First-principles data

We ran HSE on monoclinic C4HfW2Zr in P2/m, no. 10 and found that its volume of the conventional unit cell is 89.88 Å³ and its number of atoms in the cell is 8.
When tetragonal Cr3F4O2 in P42/mnm, no. 136 is calculated with GGA-PBE, the volume of the conventional unit cell is 203.0 Å³ and the number of formula units Z is 2.
When monoclinic Cu2Pd2Sn in C2/m, no. 12 is calculated with MS-B86bl, the volume of the conventional unit cell (10 atoms) is 146.4 Å³.
When tetragonal CoPtSi4 in P4/mmm, no. 123 is calculated with BLYP, the volume of the conventional unit cell is 93.25 Å³, the number of formula units Z is 1 and the volume per atom is 15.54 Å³.
When tetragonal F8Li2LuYb in I-4, no. 82 is calculated with SevenNet-0 (machine-learned potential), the volume of the conventional unit cell is 286.8 Å³ and the number of formula units Z is 2.
We ran SevenNet-0 (machine-learned potential) on Hf2Nb3Mo in Cmmm and found that its volume of the conventional unit cell is 226.2 Å³, its number of atoms in the cell is 12 and its volume per atom is 18.85 Å³.
When monoclinic gallium telluride in C2/m, no. 12 is calculated with PET-OMat (a learned potential that was trained on PBE), at its own relaxed structure and not DFT's, the volume of the conventional unit cell is 838.8 Å³ and the number of formula units Z is 12.
When monoclinic CrCsO8P2 in C2/m, no. 12 is calculated with r2SCAN+U, the volume of the conventional unit cell (Z = 2) is 361.7 Å³.